Computed values

r2SCAN meta-GGA gives Sc₆P₂Se₃S (C2/m, monoclinic) an interband imaginary permittivity ε″ at 3 eV of 5.7 and an interband imaginary permittivity ε″ at 5 eV of 9.0.
r2SCAN meta-GGA predicts that Au₂IrSc₄ (R3̄m, rhombohedral) has an interband imaginary permittivity ε″ at 3 eV of 8.4 and an interband imaginary permittivity ε″ at 5 eV of 6.6.
r2SCAN meta-GGA gives Mg6Ni2Rh (Immm) an interband imaginary permittivity ε″ at 3 eV of 14 and an interband imaginary permittivity ε″ at 5 eV of 3.6.
r2SCAN meta-GGA predicts that Ga₅PtPdSr (Imm2, orthorhombic) has an interband imaginary permittivity ε″ at 3 eV of 9.1 and an interband imaginary permittivity ε″ at 5 eV of 6.9.